Calculated properties

[r²SCAN] FeMnCrSb [F-43m, No. 216]: volume of the conventional unit cell (16 atoms) = 234.9 Å³
[HSE06] PdY2Ge [Amm2, No. 38]: volume of the conventional unit cell (Z = 2) = 183.2 Å³, volume per atom = 22.90 Å³
[BLYP] In3PAs2 [Imm2, No. 44]: volume of the conventional unit cell = 363.2 Å³, number of atoms in the cell = 12
[r2SCAN+U] LiMnC2O6 [P2/c, No. 13]: volume of the conventional unit cell (20 atoms) = 186.0 Å³
[MACE-MPA-0 (machine-learned potential)] In2Al2GaAs5 [C2]: volume of the conventional unit cell = 515.6 Å³, number of formula units Z = 2
[PBEsol] Ti3HfCN3 [P4/mmm]: volume of the conventional unit cell (8 atoms) = 80.60 Å³
[HSE06] Ga5As3Te3 [Cm, No. 8]: volume of the conventional unit cell = 583.9 Å³, number of atoms in the cell = 22, volume per atom = 26.54 Å³
[r²SCAN] WNF [P4/nmm, No. 129]: volume of the conventional unit cell (Z = 16) = 687.8 Å³
[HSE06] TiPtPb [F-43m]: volume of the conventional unit cell (Z = 4) = 245.8 Å³
[rVV10] C8H5FN2O6 [P-1, No. 2]: volume of the conventional unit cell (Z = 2) = 459.6 Å³
[SCAN+rVV10] Tl3ClBr2 [P-3m1, No. 164]: volume of the conventional unit cell (6 atoms) = 207.3 Å³
[r2SCAN+U] MnAgO2 [C2/m, No. 12]: volume of the conventional unit cell (8 atoms) = 100.8 Å³
[MACE-MPA-0 (machine-learned potential)] GaNaSSe [P3m1, No. 156]: volume of the conventional unit cell = 81.89 Å³, number of formula units Z = 1
[r²SCAN] Ga3In2As5 [R3m, No. 160]: volume of the conventional unit cell (hexagonal axes, 30 atoms) = 751.2 Å³
[PET-OMat-S (machine-learned potential)] ZrCrSi4C6 [Pmm2]: volume of the conventional unit cell (12 atoms) = 137.4 Å³
[PBE] Mg2H4MoWO10 [P1, No. 1]: volume of the conventional unit cell = 221.5 Å³, number of atoms in the cell = 18, volume per atom = 12.30 Å³